IrGe [Pnma] by r2SCAN+SOC -> mean density of states in a window of roughly ±0.4 eV centred on E_F 0.516 states/eV per atom
MnCoPd6 [No. 123] by HSE12s -> mean density of states in a window of roughly ±0.4 eV centred on E_F 0.484 states/eV per atom, electron spin polarization in an energy window around E_F -50.62 %, largest atomic spin magnetic moment 4.544 μB
Mg4La4BiAs3O2 [Amm2], on the lattice of Mg4La4BiSb3O2 by DFT (LDA) -> mean density of states in a window of roughly ±0.4 eV centred on E_F 0.466 states/eV per atom
PtNi3Ge2 [No. 99] by DFT-HSE06 -> mean density of states in a window of roughly ±0.4 eV centred on E_F 0.164 states/eV per atom